We ran G0W0 from PBEsol on Mo$_6$Nb (R$\bar{3}$m) (start: PBEsol) and found that its electron lifetime at 2 eV (G0W0 on PBEsol) is 11.4 fs, its electron IMFP at 2 eV from PBEsol-based G0W0 is 4.0 nm, its hole lifetime at 2 eV (G0W0 on PBEsol) is 12.0 fs, its inelastic mean free path λ$_h$ for holes at 2 eV from one-shot GW with a PBEsol starting point is 5.1 nm and its electron IMFP at 5 eV from PBEsol-based G0W0 is 1.2 nm.
We ran G0W0 from PBEsol on BiSe$_2$Y (R$\bar{3}$m) (start: PBEsol) and found that its electron lifetime at 2 eV (G0W0 on PBEsol) is 7.7 fs, its electron IMFP at 2 eV from PBEsol-based G0W0 is 3.5 nm, its hole lifetime at 2 eV (G0W0 on PBEsol) is 12.4 fs, its inelastic mean free path λ$_h$ for holes at 2 eV from one-shot GW with a PBEsol starting point is 3.5 nm and its electron IMFP at 5 eV from PBEsol-based G0W0 is 1.6 nm.